- BaCaIn2Cl6 (R3): r²SCAN+rVV10 nearest neighbours (Ca–Cl) 2.72 Å, nearest neighbours (In–Cl) 2.95 Å, nearest neighbours (Ba–Cl) 3.01 Å
- BaMo2O2(P2O7)2 (P21/c): r²SCAN+U shear modulus 35.6 GPa, Young's modulus 92.1 GPa, Poisson ratio 0.29, density 3.85 g/cm³, hydrostatic bulk modulus 71.3 GPa, universal anisotropy index 0.91
- TiPd2Au (Pmmn): DFT (r2SCAN) bulk modulus 186 GPa
- MnInF3 (P-1): r²SCAN+U+rVV10 (remark: has imaginary modes) most imaginary phonon frequency -40 cm-1, highest phonon frequency 417 cm-1, highest longitudinal phonon frequency at gamma 413 cm-1
- Ca3FeN3 (P63/m): DFT (r2SCAN) rms displacement at 298 K (Ca, c) 0.078 Å, rms displacement at 298 K (Ca, perpendicular to c) 0.086 Å, rms displacement at 298 K (Fe, c) 0.075 Å, rms displacement at 298 K (Fe, perpendicular to c) 0.067 Å, rms displacement at 298 K (N, c) 0.085 Å, rms displacement at 298 K (N, perpendicular to c) 0.087 Å
- WO3 (P-421m), neutral tungsten-site vacancy (VW), W-rich limit: DFT (r2SCAN) change of net moment 0.0 μB
- amorphous HfSiO4, interstitial O: hybrid DFT (HSE06) (remark: this method missed its lab check; a learned potential made the glass) standard deviation over sites of the vertical level above valence band (charge +1 to 0) 0.61 eV, standard deviation over sites of the vertical level above valence band (charge -1 to -2) 0.28 eV, standard deviation over sites of the vertical level above valence band (charge -2 to -1) 0.19 eV
- Y2ScPtGa3Ge2 (Amm2): DFT (r2SCAN) field gradient Vzz (Ge) -11.9 ×10²¹ V/m², field gradient's asymmetry (Ge) 0.06, quadrupole coupling size (Ge) 56.2 MHz, highest NQR line (Ge) 9.37 MHz
- LaNiAl2 (Cmcm): PET-OMat-S (machine-learned potential) formation energy -0.58 eV/atom
- ZrVO4 (P2/c): G0W0@HSE06 least direct gap within one spin by G0W0 from HSE06 3.06 eV, splitting of the conduction edge between the spins by G0W0 from HSE06 0.00 eV, band gap by G0W0 from HSE06 2.98 eV, splitting of the valence edge between the spins by G0W0 from HSE06 0.00 eV
- NdLuF6 (Pmc21): DFT (r2SCAN) volume 12.5 Å³/atom
- Tl2InPuCl8 (P2/m): r²SCAN+rVV10 electron mass (along b) 24 m_e, electron mass (at 2° from [10−1]) 36 m_e
- In on AlP(110): DFT (r2SCAN) interface energy 0.531 J/m²
- PdSi (I4/mmm): DFT (r2SCAN) net magnetic moment 0.00 μB/atom
- MgRuTeO6 (P42nm): DFT (r2SCAN) mean electron effective mass 6.70 m_e
- Rb2NiMnCl6 (R-3m): r²SCAN+U+rVV10 electron mass (in the ab plane) 1.4 m_e